DFT results

Q: What does r2SCAN+rVV10 give for P21/c La2Si2O7(001) on Fm-3m Al(100) (remark: this method missed its lab check)?
A: The out-of-plane high-frequency dielectric constant of the film is 3.27.